DFT results

We ran PET-OMat-S (machine-learned potential) on Cr1 Cs4 S1 Se3 (No. 8) and found that its cell volume (Z = 2) is 743.6 Å³.
We ran DFT-PBEsol on Y2SiWO8 (I-4) and found that its cell volume V (24 atoms) is 275.3 Å³.
When Au2 Pd1 Zn3 Zr3 (No. 189) is calculated with MACE-MPA-0 (machine-learned potential), the unit cell volume is 163.3 Å³ and the number of atoms in the cell is 9.
When Sc3VC3 (Cmcm) is calculated with DFT-r2SCAN, the unit cell volume is 385.8 Å³ and the number of atoms in the cell is 28.
When Mg1 O15 V6 (No. 8) is calculated with DFT-r2SCAN, the unit cell volume (Z = 2) is 533.7 Å³.
We ran DFT-HSE06 on Ba5 Bi1 Ge1 Na1 O2 (No. 58) and found that its conventional cell volume (Z = 4) is 1214 Å³ and its volume per atom is 30.35 Å³.
We ran r²SCAN+rVV10 on Cd1 Ge1 O4 Sn1 (No. 26) and found that its cell volume is 181.0 Å³, its number of atoms in the cell is 14 and its volume per atom is 12.93 Å³.
We ran DFT-HSE06 on K2CdSnS3Se (Cm) and found that its unit cell volume is 468.4 Å³ and its number of atoms in the cell is 16.
We ran DFT-r2SCAN on Cr1 V5 (No. 123) and found that its unit cell volume (Z = 1) is 77.36 Å³.
We ran r²SCAN+rVV10 on Ag1 K2 S4 V1 (No. 70) and found that its volume of the unit cell is 1620 Å³, its number of formula units Z is 8 and its volume per atom is 25.32 Å³.
When Ba1 Se2 (No. 139) is calculated with optB88-vdW, the volume of the conventional unit cell (Z = 2) is 200.1 Å³.
When Br6 Li1 Rb2 U1 (No. 225) is calculated with r²SCAN+U, the cell volume V (Z = 4) is 1402 Å³ and the volume per atom is 35.06 Å³.
When Ca2 Pb1 Sb2 (No. 71) is calculated with r²SCAN+SOC, the cell volume V is 303.1 Å³ and the number of atoms in the cell is 10.
We ran DFT-r2SCAN on Rb2LiScCl6 (Fm-3m) and found that its unit cell volume (Z = 4) is 1026 Å³ and its volume per atom is 25.64 Å³.
We ran MACE-MPA-0 (machine-learned potential) on BAl3P3As (Pm) and found that its conventional cell volume is 154.2 Å³ and its number of formula units Z is 1.
When Cd2 O1 S1 (No. 123) is calculated with DFT-PBEsol, the unit cell volume is 65.64 Å³ and the number of formula units Z is 1.